1. InSb2S4Cl (C2/m): r2SCAN+rVV10 In-projected mean phonon frequency 118 cm^-1, Sb-projected mean phonon frequency 104 cm^-1, S-projected mean phonon frequency 232 cm^-1, Cl-projected mean phonon frequency 141 cm^-1
2. Rb2NaRhH6 (rubidium sodium rhodium hydride) (P-3m1): r²SCAN Rb-projected mean phonon frequency 70 cm^-1, Na-projected mean phonon frequency 173 cm^-1, Rh-projected mean phonon frequency 149 cm^-1, H-projected mean phonon frequency 1023 cm^-1
3. MoSeS (P-3m1): r2SCAN+rVV10 Mo-projected mean phonon frequency 238 cm^-1, Se-projected mean phonon frequency 193 cm^-1, S-projected mean phonon frequency 313 cm^-1
4. SrTi4O8 (strontium titanium oxide) (P-1): r2SCAN+U Sr-projected mean phonon frequency 120 cm^-1, Ti-projected mean phonon frequency 296 cm^-1, O-projected mean phonon frequency 436 cm^-1
5. Cu6SnO8 (Fm-3m): r²SCAN Cu-projected mean phonon frequency 224 cm^-1, Sn-projected mean phonon frequency 182 cm^-1, O-projected mean phonon frequency 467 cm^-1
6. RbBa4Sb3O (I4/mcm): r2SCAN+rVV10 Rb-projected mean phonon frequency 77 cm^-1, Ba-projected mean phonon frequency 83 cm^-1, Sb-projected mean phonon frequency 89 cm^-1, O-projected mean phonon frequency 275 cm^-1
7. MgTiN2 (magnesium titanium nitride) (Pnma): r²SCAN Mg-projected mean phonon frequency 341 cm^-1, Ti-projected mean phonon frequency 314 cm^-1, N-projected mean phonon frequency 527 cm^-1
8. LiCaUF8 (lithium calcium uranium fluoride) (I-4): r2SCAN+U Li-projected mean phonon frequency 374 cm^-1, Ca-projected mean phonon frequency 220 cm^-1, U-projected mean phonon frequency 138 cm^-1, F-projected mean phonon frequency 280 cm^-1
9. BaGdO2 (R-3m): r²SCAN average phonon wavenumber 216 cm^-1, first-moment Debye temperature 415 K, largest phonon band gap 67 cm^-1, vibrational energy at 0 K 40.2 meV per atom, specific heat c_v at 298 K 0.274 kJ/(kg K)
10. Cs2NaC6N9 (P63/m): r²SCAN Cs-projected mean phonon frequency 53 cm^-1, Na-projected mean phonon frequency 183 cm^-1, C-projected mean phonon frequency 833 cm^-1, N-projected mean phonon frequency 557 cm^-1
11. LiH2C5O4 (P-1): r²SCAN Li-projected mean phonon frequency 418 cm^-1, H-projected mean phonon frequency 1657 cm^-1, C-projected mean phonon frequency 922 cm^-1, O-projected mean phonon frequency 514 cm^-1
12. Ca2CdTeO6 (P21/c): r²SCAN Ca-projected mean phonon frequency 213 cm^-1, Cd-projected mean phonon frequency 135 cm^-1, Te-projected mean phonon frequency 259 cm^-1, O-projected mean phonon frequency 422 cm^-1
13. KNaS (Pnma): r²SCAN K-projected mean phonon frequency 114 cm^-1, Na-projected mean phonon frequency 169 cm^-1, S-projected mean phonon frequency 170 cm^-1
14. Ba3CaSi2 (barium calcium silicide) (Ibam): r²SCAN average phonon wavenumber 121 cm^-1, first-moment Debye temperature 231 K, largest phonon band gap 0 cm^-1, vibrational energy at 0 K 22.4 meV per atom, specific heat c_v at 298 K 0.284 kJ/(kg K)
15. SnGeO4 (Cmmm): r²SCAN Sn-projected mean phonon frequency 223 cm^-1, Ge-projected mean phonon frequency 268 cm^-1, O-projected mean phonon frequency 495 cm^-1
16. BiInO4 (bismuth indium oxide) (P2/c): r²SCAN average phonon wavenumber 330 cm^-1, first-moment Debye temperature 633 K, largest phonon band gap 32 cm^-1, vibrational energy at 0 K 61.4 meV per atom, specific heat c_v at 298 K 0.304 kJ/(kg K)